Calculated properties

According to r2SCAN+rVV10, RbLiPuBr5 in C2/c has a site-projected magnetic moment of Pu of 4.80 Bohr magnetons.
According to HSE06+SOC, p-type transport in Sr<sub>2</sub>Mg<sub>2</sub>P<sub>3</sub> in C2/m, #12 has a thermoelectric power at 900 K and a carrier density of 1e+18 cm⁻³ of 597 μV K⁻¹, a thermoelectric power at 900 K and a carrier density of 1e+19 cm⁻³ of 429 μV K⁻¹, a thermoelectric power at 900 K and a carrier density of 1e+20 cm⁻³ of 233 μV K⁻¹ and a thermoelectric power at 900 K and a carrier density of 1e+21 cm⁻³ of 46 μV K⁻¹.